Simulation summary

Formula; Symmetry; Functional; Result
AlCo2Ga2; #164; HSE; "unit-cell volume (5 atoms) 65.99 Å³; volume per atom 13.20 Å³"
LuPt7; Fm-3m; GGA-PBEsol; "unit cell volume 501.1 Å³; number of formula units Z 4"
Nb3WS8; Imm2; PBE+D3(BJ); "unit-cell volume 441.8 Å³; number of formula units Z 2"
ordered Hf0.5Ti0.5O2; #115; PET-OMat-S (machine-learned potential); "unit cell volume (6 atoms) 64.28 Å³; volume per atom 10.71 Å³"
YSnF7; P21; r²SCAN; unit-cell volume (18 atoms) 268.7 Å³
Rb2SBr4; I4/mmm; HSEsol; "cell volume V (14 atoms) 512.2 Å³; volume per atom 36.59 Å³"
GaKPo2; #140; r²SCAN; unit cell volume (Z = 4) 560.8 Å³
ordered Cd0.75Zn0.25O; #12; GGA-PBE; volume of the unit cell (16 atoms) 202.9 Å³
Ge2O5Sr; #62; r²SCAN; "unit-cell volume 470.7 Å³; number of atoms in the cell 32; volume per atom 14.71 Å³"
rock-salt LaP; Fm-3m; r²SCAN; "unit cell volume 223.9 Å³; number of atoms in the cell 8; volume per atom 27.99 Å³"
Mg2O6Rb2Te; #12; r²SCAN; "unit cell volume 324.7 Å³; number of atoms in the cell 22"
CrB-type BNi; -; LDA; "unit cell volume 61.19 Å³; number of formula units Z 4; volume per atom 7.648 Å³"
Ta6PtSn; Pm-3; r²SCAN; "conventional cell volume 143.0 Å³; number of atoms in the cell 8"
F4KTl3; #99; vdW-DF-cx; "unit cell volume (Z = 1) 166.7 Å³; volume per atom 20.84 Å³"
O4SrY; #12; r²SCAN; "volume of the unit cell 350.6 Å³; number of formula units Z 4; volume per atom 14.61 Å³"
w-BN; P63mc; PET-OMAD-S (machine-learned potential); "volume of the unit cell 23.50 Å³; number of atoms in the cell 4"